DFT results

| Crystal | Symmetry | Functional | Remark | Total spin moment per formula unit [μB] |
|---|---|---|---|---|
| HfCoSi | F-43m, No. 216 | GGA-PBEsol | - | 0.33 |
| K2PdCl6 | I4/m, No. 87 | GGA-PBE | - | 0.00 |
| CsCd2AsTe | P4/mmm, No. 123 | r²SCAN+rVV10 | - | 0.00 |
| Co5RuNi6Cu3 | P31m | HSE | another spin order may be lower | 16.96 |
| NaAgSnTe2 | Pnma, No. 62 | r²SCAN+rVV10 | - | 0.00 |
| MgCr3VTe8 | R3m, No. 160 | r²SCAN | another spin order may be lower | 9.38 |
| FePt2Ni6 | C2/m, No. 12 | GGA-PBEsol | - | 6.9 |
| Pd5AlI2 | I4/mmm, No. 139 | GGA-PBE | - | 0.00 |
| Y2Mo3N6 | Pbcn, No. 60 | r²SCAN | - | 0.00 |
| LiMgGa3As4 | P63mc | HSE06+D3 | - | 0.00 |
| ErLuCl6 | C2/c, No. 15 | r²SCAN+rVV10 | 4f moments left out | 0.00 |
| CuHg4 | Im-3m | r²SCAN | - | 0.00 |
| Nb3CrN4 | R-3m, No. 166 | GGA-PBEsol | doubtful; another spin order may be lower | 2.07 |
| Li5Be2N3 | P-1, No. 2 | r²SCAN | - | 0.00 |
| ZnIn14TcO24 | P-1, No. 2 | r²SCAN | the magnetic order is undecided | 3.00 |
| BaTa5Ru4 | P4/nmm | r²SCAN | the magnetic order is undecided | 0.00 |
| Sc4Sb3Te | Cmmm, No. 65 | r²SCAN | - | 0.00 |
| Ce2Cu2O2TeS | Imma, No. 74 | HSEsol | another spin order may be lower | 2.0 |
| Au2GaAlSe4 | I-4, No. 82 | r²SCAN+rVV10 | - | 0.00 |
| YHfSbO6 | P-1 | GGA-PBEsol | - | 0.00 |
| alpha-NaOH | - | r²SCAN | - | 0.00 |
| TiMnRuGa | F-43m | r²SCAN+rVV10 | - | 0.00 |
| ScCuGe | P-62m, No. 189 | r²SCAN | - | 0.00 |
| Mg7CdZn16As16 | C2/m, No. 12 | B3LYP | - | 0.00 |
| RbPtCrF7 | Cmcm | r²SCAN | another spin order may be lower | 4.0 |
| Ba2Fe2Al2H13 | P-6, No. 174 | r²SCAN | - | 0.00 |
| TiB2 | R-3m, No. 166 | r²SCAN | - | 0.00 |
| V3MoO6 | R3, No. 146 | GGA-PBE | doubtful; other calculations of this phase find no net moment | 3.09 |
| LiBaInSb2 | I-4m2, No. 119 | r²SCAN+rVV10 | - | 0.00 |
| K3YF7 | Cm | r²SCAN | - | 1.00 |
| Cu3AsO4 | I-42m, No. 121 | r²SCAN | - | 0.00 |
| AgBiS2 | P6_3/mmc, No. 194 | r²SCAN+D4 | - | 0.00 |